Calculated properties

PET-OMat-S (machine-learned potential) run on Fe2PdCo6 (C2/m) finished: volume of the unit cell (18 atoms) = 209.1 Å³